Ti₃MoCo₂ (space group Cmmm, No. 65) by r2SCAN -> cell volume 337.9 Å³, number of atoms in the cell 24, volume per atom 14.08 Å³